{"formula": "pyrochlore Y2Ti2O7", "sg": "Fd-3m", "xc": "r²SCANh", "conventional cell volume (88 atoms) [Å³]": 1022}
{"formula": "PtNbTe4", "sg": "P2/m, monoclinic", "xc": "PBE+D3(BJ)", "cell volume V (Z = 1) [Å³]": 154.2}